DFT results

DFT-r2SCAN predicts that CrRuPt2 intermetallic (space group P4/mmm) has a volume of 14.3 Å3/atom.
DFT-r2SCAN predicts that Ti3Mn2H2 (titanium manganese hydride) (space group I4/mmm) has a volume of 11.3 Å3/atom.